Computed values

* CuGaSTe (space group No. 9): HSE06 + spin-orbit coupling undoped conductivity over relaxation time (900 K) 0.00025 ×10¹⁸ per Ω m s